DFT results

crystal  space group  functional  cell volume V (Z = 4) [Å³]
orthorhombic MgRuAlB6  Pbam  r²SCAN  325.1